Computed values

Ca2Ni4AlP3 [P-4m2] was studied in r²SCAN, where its (ρλ)_max (worst transport axis) equals 15.5 ×10⁻¹⁶ Ω m².
Na3MnCr2Se6 [C2/m] was studied in r²SCAN, where its (ρλ)_max (worst transport axis) equals 185 ×10⁻¹⁶ Ω m² and its transport spin polarization equals 100 %.
Within r²SCAN, TaCr [P63/mmc] is found to have a (ρλ)_max (worst transport axis) of 22.9 ×10⁻¹⁶ Ω m² and a transport spin polarization of 0.0 %.
Sc5Se8 [C2/m] was studied in r²SCAN+rVV10, where its (ρλ)_max (worst transport axis) equals 64.5 ×10⁻¹⁶ Ω m².
β-FeB [Pnma] was studied in r²SCAN, where its (ρλ)_max (worst transport axis) equals 24.3 ×10⁻¹⁶ Ω m².
YZrIr [Pnma] was studied in r²SCAN, where its (ρλ)_max (worst transport axis) equals 29.8 ×10⁻¹⁶ Ω m².
Within r²SCAN, La4RhCu [P21/m] is found to have a (ρλ)_max (worst transport axis) of 39.0 ×10⁻¹⁶ Ω m².
Within r²SCAN, CaLa2Rh2 [P4/mbm] is found to have a (ρλ)_max (worst transport axis) of 40.1 ×10⁻¹⁶ Ω m².
Within r²SCAN, RhPd5In6 [Cmmm] is found to have a (ρλ)_max (worst transport axis) of 11.6 ×10⁻¹⁶ Ω m².
Hf7Zr3 [Immm] was studied in r²SCAN, where its (ρλ)_max (worst transport axis) equals 15.7 ×10⁻¹⁶ Ω m².
Within r²SCAN, Pd2Pt7CuSb2 [Cmmm] is found to have a (ρλ)_max (worst transport axis) of 20.2 ×10⁻¹⁶ Ω m².
Within r²SCAN, Y2NiZnC [P4/mmm] is found to have a (ρλ)_max (worst transport axis) of 14.7 ×10⁻¹⁶ Ω m².
Within r²SCAN, FeCo2Ga4 [I4/mmm] is found to have a (ρλ)_max (worst transport axis) of 29.8 ×10⁻¹⁶ Ω m² and a transport spin polarization of -42 %.
HfNi2Cu [Pmmn] was studied in r²SCAN, where its (ρλ)_max (worst transport axis) equals 20.4 ×10⁻¹⁶ Ω m².
Hf2Ta4C3As3 [C2/c] was studied in r²SCAN, where its (ρλ)_max (worst transport axis) equals 33.3 ×10⁻¹⁶ Ω m².
Zr2TaAl2 [P4/mbm] was studied in r²SCAN, where its (ρλ)_max (worst transport axis) equals 22.0 ×10⁻¹⁶ Ω m².